Crystal & Symmetry & System & Method & Remark & Result \\
\hline
BaTiF$_6$ & R$\bar{3}$m & Al-for-Ti substitution & r²SCAN with HSE06 band edges & further charges may be stable & emission width at 300 K (electron capture at charge 0) 0.99 eV \\
ordered LiTa$_{0.5}$Nb$_{0.5}$O$_3$ & R3 & Ti-for-Ta substitution & r²SCAN with HSE06 band edges & - & emission width at 300 K (electron capture at charge 0) 0.71 eV \\
cooperite (PtS) & - & S self-interstitial & r²SCAN with HSE06 band edges & - & emission width at 300 K (electron capture at charge +1) 0.29 eV \\
ordered In$_{0.5}$Ga$_{1.5}$O$_3$ & Cm & N-for-O substitution, site 2a at 0.31 0 0.41 & r²SCAN with HSE06 band edges & The perfect crystal gains by a distortion that a defect or a carrier set off in another calculation, so it is probably unstable at 0 K, and these numbers are for the undistorted form & emission width at 300 K (electron capture at charge 0) 0.62 eV \\
Sc$_2$Mo$_3$O$_{12}$ & Pbcn & N-for-O substitution, site 8d at 0.03 0.32 0.42 & r²SCAN with HSE06 band edges & - & emission width at 300 K (electron capture at charge 0) 0.72 eV \\
garnet-type Ca$_3$Zn$_3$Te$_2$O$_{12}$ & - & Sb-for-Te substitution & r²SCAN with HSE06 band edges & further charges may be stable & emission width at 300 K (electron capture at charge 0) 0.62 eV \\
HfSiO$_4$ & I4$_1$/amd & F interstitial defect & r²SCAN with HSE06 band edges & further charges may be stable & emission width at 300 K (electron capture at charge 0) 0.95 eV \\
rutile (TiO$_2$) & - & Na interstitial defect & DFT-HSE06 & further charges may be stable & emission width at 300 K (hole capture at charge 0) 0.63 eV \\
Sr$_2$CaO$_3$ & P$\bar{3}$m1 & Sr vacancy & r²SCAN with HSE06 band edges & - & emission width at 300 K (electron capture at charge -1) 0.59 eV \\
ZnAu$_2$F$_8$ & P2$_1$/c & In-for-Zn substitution & r²SCAN with HSE06 band edges & further charges may be stable & emission width at 300 K (hole capture at charge 0) 0.64 eV \\
Ca$_2$Ta$_2$O$_7$ & C2/m & Ta-on-Ca antisite defect & r²SCAN with HSE06 band edges & - & emission width at 300 K (hole capture at charge +2) 0.70 eV \\
orthorhombic perovskite BiInO$_3$ & Pna2$_1$ & O self-interstitial & r²SCAN with HSE06 band edges & - & emission width at 300 K (electron capture at charge +4) 0.52 eV \\
Mg2ZnO3 & P-3m1 & N on O's site, site 2d at 1/3 2/3 0.83 & r²SCAN with HSE06 band edges & - & emission width at 300 K (electron capture at charge 0) 0.67 eV \\
O1-NiO$_2$ & - & Ni vacancy & r²SCAN+rVV10 with HSE06 band edges & further charges may be stable & emission width at 300 K (hole capture at charge 0) 0.25 eV \\
Ca$_4$Al$_6$O$_{13}$ & I$\bar{4}$3m & N-for-O substitution, site 24g at 0.14 0.14 0.41 & r²SCAN with HSE06 band edges & - & emission width at 300 K (hole capture at charge -1) 0.75 eV \\
Ba2Ge2Te5 & Pna21 & Ba vacancy, site 4a at 0.18 0.06 0.48 & r²SCAN+rVV10 with HSE06 band edges & further charges may be stable & emission width at 300 K (electron capture at charge -1) 0.30 eV \\
MgSn2O3 & Pnma & Mg on Sn's site, site 4c at 0.27 0.25 0.5 & r²SCAN with HSE06 band edges & further charges may be stable & emission width at 300 K (hole capture at charge -2) 0.47 eV \\
Ca2Al2Sn2O9 & Pbcn & Sn vacancy & r²SCAN with HSE06 band edges & - & emission width at 300 K (electron capture at charge +1) 0.72 eV \\
PdGeSeS$_2$ & C2/m & Ge-on-Pd antisite defect & r²SCAN+rVV10 with HSE06 band edges & further charges may be stable & emission width at 300 K (electron capture at charge +1) 0.21 eV \\
K$_2$Ca$_6$Si$_4$O$_{15}$ & P2/c & N-for-O substitution, site 2e at 0 0.26 0.25 & r²SCAN with HSE06 band edges & - & emission width at 300 K (electron capture at charge 0) 0.77 eV \\
brannerite-type CdV2O6 & C2/m & Cd on V's site & r²SCAN with HSE06 band edges & - & emission width at 300 K (hole capture at charge -3) 0.45 eV \\
CaSi(BO$_3$)$_2$ & R$\bar{3}$ & B-on-Si antisite defect & r²SCAN with HSE06 band edges & further charges may be stable & emission width at 300 K (electron capture at charge 0) 0.75 eV \\
tetragonal BaWO$_4$ & - & N-for-O substitution & r²SCAN with HSE06 band edges & - & emission width at 300 K (electron capture at charge 0) 0.63 eV \\
In$_2$S$_3$ & I4$_1$/amd & P-for-S substitution, site 16h at 0 0.02 0.41 & r²SCAN with HSE06 band edges & - & emission width at 300 K (electron capture at charge 0) 0.33 eV \\